First-principles data

According to r2SCAN, Sr₅Pa₅O₁₈ in P-1, #2 has a DOS at EF with SOC of 0.26 per eV per atom.
According to r2SCAN+rVV10, SrY₄Te₆ in Cmcm, #63 has a DOS at EF with SOC of 0.34 per eV per atom.
At the r2SCAN level, Ba₆PtAu₂In in R3, #146 shows a DOS at EF with SOC of 0.74 per eV per atom.
According to r2SCAN, PdAu₄Zn in C2/m, #12 has a DOS at EF with SOC of 0.26 per eV per atom.
At the r2SCAN level, MgPdPt4Sb in P4/mmm shows a DOS at EF with SOC of 0.36 per eV per atom.
According to r2SCAN, Pd4Ag3Au4 in Immm has a DOS at EF with SOC of 0.37 per eV per atom.
At the r2SCAN+rVV10 level, TlCr2Se4 in P2/m shows a DOS at EF with SOC of 0.30 per eV per atom.
According to r2SCAN, Mn2WSi in P4/mmm has a DOS at EF with SOC of 0.25 per eV per atom and a cohesive energy with SOC of 4.71 eV per atom.
According to r2SCAN, La₂Ir₅Zn₅ in Pmmm, #47 has a DOS at EF with SOC of 0.63 per eV per atom and a cohesive energy with SOC of 4.45 eV per atom.
At the r2SCAN level, MoNiRhPt in I-4m2, #119 shows a DOS at EF with SOC of 0.73 per eV per atom.
At the r2SCAN level, Co2Ta9S6 in P-62m shows a DOS at EF with SOC of 0.38 per eV per atom and a cohesive energy with SOC of 6.39 eV per atom.
According to r2SCAN, AgPdTeO₆ in P-31c, #163 has a DOS at EF with SOC of 0.32 per eV per atom.
According to r2SCAN, Sc2PtAlS in P4/nmm has a DOS at EF with SOC of 0.54 per eV per atom and a cohesive energy with SOC of 5.43 eV per atom.
At the r2SCAN level, Na₄AgPu₃S₈ in R-3m, #166 shows a DOS at EF with SOC of 0.54 per eV per atom.
According to r2SCAN, Nb₃W₂Mo₂ in P-1, #2 has a DOS at EF with SOC of 0.51 per eV per atom.
At the r2SCAN level, HfTi₃Sb₂As₂ in P3m1, #156 shows a DOS at EF with SOC of 0.37 per eV per atom.